Ta2CoB2 (space group P4/mbm)
functional: r2SCAN
size of the Co NMR quadrupolar coupling C_Q: 14.2 MHz
position of the highest-frequency peak in the cobalt NQR spectrum: 3.05 MHz
electric field gradient V_zz at B: -0.37 ×10²¹ V/m²
(V_xx − V_yy)/V_zz at the B site: 0.71
size of the B NMR quadrupolar coupling C_Q: 0.364 MHz
position of the highest-frequency peak in the boron NQR spectrum: 0.196 MHz